When Ba$_2$CoSi$_2$O$_7$ in No. 113 is calculated with HSE06, the magnetic moment is 0.00 μB/formula unit.
When EuSnO$_2$S in No. 123 is calculated with PBEsol (remark: another spin order may be lower), the magnetic moment is 6.81 μB/formula unit.
We ran PBEsol+U on PrAsO4 in I41/a (remark: other calculations of this phase find no net moment) and found that its magnetic moment is 2.00 μB/formula unit.
When Sr$_2$Mn$_2$N$_3$ in No. 15 is calculated with PBE, the magnetic moment is 0.00 μB/formula unit.
We ran r²SCAN on TaMoSi$_2$N$_5$ in No. 187 and found that its magnetic moment is 0.00 μB/formula unit.
We ran r2SCAN+rVV10 on chalcopyrite-ordered Ga$_2$SbAs and found that its magnetic moment is 0.00 μB/formula unit.
We ran r2SCAN+D4 on pyrite-type RhSe2 in Pa-3 and found that its magnetic moment is 0.00 μB/formula unit.
When MnNi$_4$Al$_3$ in No. 166 is calculated with r²SCAN (remark: the magnetic order is undecided), the magnetic moment is 0.00 μB/formula unit.
When Ca$_3$Mg(CO$_3$)$_4$ in No. 4 is calculated with r²SCAN, the magnetic moment is 0.00 μB/formula unit.
We ran r²SCAN on Ir$_2$MnGa in No. 166 and found that its magnetic moment is 0.00 μB/formula unit.
We ran r²SCAN on La$_7$As$_2$Se$_6$ in No. 225 and found that its magnetic moment is 0.00 μB/formula unit.
We ran r²SCAN on Hg$_6$Cd in No. 123 and found that its magnetic moment is 0.00 μB/formula unit.
When Ti$_3$Rh$_2$Ag in No. 123 is calculated with r2SCAN+SOC (remark: another spin order may be lower), the magnetic moment is 1.97 μB/formula unit.
When CsBaCrCl6 in P312 is calculated with r2SCAN+U+rVV10, the magnetic moment is 3.00 μB/formula unit.
When V$_7$Fe$_2$Au$_2$Ga in No. 47 is calculated with PBE (remark: another spin order may be lower), the magnetic moment is 1.52 μB/formula unit.
We ran r2SCAN+U on MgMn$_2$F$_6$ in No. 136 and found that its magnetic moment is 0.00 μB/formula unit.